DFT results

Crystal; Symmetry; Method; Formation energy per atom [eV atom⁻¹]
BaGe2; Imma; DFT (r2SCAN); -0.56
BaAg2ZrS4; I222; DFT (r2SCAN); -1.33
orthorhombic SrAl2GeO6; Cmcm, No. 63; DFT (r2SCAN); -2.88
half-Heusler VFeSb; -; WC; -0.27
cubic ordered Cs0.5K0.5Te; Fm-3m, No. 225; DFT-PBE; -0.55
orthorhombic ordered Zr0.25Ti0.75Si2; Pmm2, No. 25; DFT (r2SCAN); -0.57
tetragonal LaRhGeO; P4/nmm, No. 129; DFT (r2SCAN); -2.06
tetragonal Sc2AlN3; I4/mmm, No. 139; DFT-PBEsol; -1.75